Calculated properties

crystal & space group & functional & result \\
\hline
aluminium diboride & P6/mmm & r2SCAN & solar absorptivity of the opaque material 23 %; energy width ΔE of the hyperbolic window 0.17 eV; average interband ε₂ between 800 and 2500 nm 1.9 \\
Ag$_5$AtF$_4$ & C2/m & r2SCAN & solar absorptivity of the opaque material 79 %; visible light transmittance of a 10 nm film 75 %; energy width ΔE of the hyperbolic window 0.00 eV; average interband ε₂ between 800 and 2500 nm 1.4 \\
Y$_4$GaGeN & Cmcm & r2SCAN & solar absorptivity of the opaque material 53 %; visible light transmittance of a 10 nm film 37 %; energy width ΔE of the hyperbolic window 0.00 eV; average interband ε₂ between 800 and 2500 nm 25 \\